Calculated properties

CaFeAgSi2 [I-4m2] by PBEsol+DMFT (remark: not the ground state) -> electronic heat capacity coefficient γ 25.080 mJ/(mol K²)
AlInMgSc [Pmmm] by DFT-r2SCAN -> energy above hull 33 meV/atom, cohesive energy 3.32 eV/atom, states at Fermi level 0.30 per eV per atom, unenhanced Sommerfeld coefficient 2.84 mJ/(mol K²), density 4.34 g/cm³
MgMnPd2 [I4/mmm] by DFT-r2SCAN -> energy above hull 30 meV/atom, cohesive energy 3.89 eV/atom, states at Fermi level 0.27 per eV per atom, unenhanced Sommerfeld coefficient 2.52 mJ/(mol K²), density 7.95 g/cm³
OsMnSi₂ [P2₁], at p = 6 GPa by PBEsol+DMFT -> electronic heat capacity coefficient γ 11.292 mJ/(mol K²)
AlIn₄Sc₅ [P4/mmm] by DFT-r2SCAN -> energy above hull 6 meV/atom, cohesive energy 3.87 eV/atom, states at Fermi level 0.53 per eV per atom, unenhanced Sommerfeld coefficient 12.6 mJ/(mol K²), density 5.45 g/cm³
Ag₈Pd₄Ca [I4/mmm] by DFT-r2SCAN -> energy above hull 48 meV/atom, cohesive energy 3.35 eV/atom, states at Fermi level 0.27 per eV per atom, unenhanced Sommerfeld coefficient 8.2 mJ/(mol K²), density 9.41 g/cm³
Ga₄LaCa₃ [P4/mmm] by DFT-r2SCAN -> energy above hull 79 meV/atom, cohesive energy 3.21 eV/atom, states at Fermi level 0.57 per eV per atom, unenhanced Sommerfeld coefficient 10.80 mJ/(mol K²), density 4.46 g/cm³
NiPd₄ [I4/mmm], uniaxial [110] strain of +1% by PBEsol+DMFT -> electronic heat capacity coefficient γ 43.420 mJ/(mol K²)
YbRhB4 [Pbam] by DFT-r2SCAN -> energy above hull 0.0 meV/atom, cohesive energy 5.99 eV/atom, states at Fermi level 0.43 per eV per atom, unenhanced Sommerfeld coefficient 6.12 mJ/(mol K²), density 8.89 g/cm³, formation energy with spin-orbit coupling -0.629 eV/atom
NbRh3Zn2 [Cmmm] by DFT-r2SCAN -> energy above hull 15 meV/atom, cohesive energy 4.86 eV/atom, states at Fermi level 0.29 per eV per atom, unenhanced Sommerfeld coefficient 4.08 mJ/(mol K²), density 10.37 g/cm³
Sn₂IrSr [Cmcm] by DFT-r2SCAN -> energy above hull 0.0 meV/atom, cohesive energy 4.47 eV/atom, states at Fermi level 0.43 per eV per atom, unenhanced Sommerfeld coefficient 4.08 mJ/(mol K²), density 8.82 g/cm³, formation energy with spin-orbit coupling -0.598 eV/atom
La4GaSnO [Cmcm] by DFT-r2SCAN -> energy above hull 52 meV/atom, cohesive energy 4.88 eV/atom, states at Fermi level 0.72 per eV per atom, unenhanced Sommerfeld coefficient 11.97 mJ/(mol K²), density 6.21 g/cm³, formation energy with spin-orbit coupling -1.360 eV/atom
GaIn₃Sb₄ [I4̄2m] by PET-OMAD-S (machine-learned potential) -> lowest optical phonon at the zone centre (negative if imaginary) 40.12 cm⁻¹, mean linear thermal expansion coefficient at 300 K 5.685 10⁻⁶/K, mean Grüneisen parameter at 300 K 0.603, heat capacity at constant pressure at 300 K 193.44 J/(mol K), entropy at 298.15 K 347.20 J/(mol K)
Sn₂Au₂Ni [P6̄m2] by PBEsol+DMFT -> electronic heat capacity coefficient γ 4.555 mJ/(mol K²)
In₃Pd₂Mg [Cmcm] by DFT-r2SCAN -> energy above hull 18 meV/atom, cohesive energy 3.36 eV/atom, states at Fermi level 0.22 per eV per atom, unenhanced Sommerfeld coefficient 3.12 mJ/(mol K²), density 7.76 g/cm³
SnY₆Sb₂ [P6̄2m] by r²SCAN+rVV10 -> energy above hull 33 meV/atom, cohesive energy 4.80 eV/atom, states at Fermi level 0.70 per eV per atom, unenhanced Sommerfeld coefficient 14.85 mJ/(mol K²), density 5.81 g/cm³, formation energy with spin-orbit coupling -0.896 eV/atom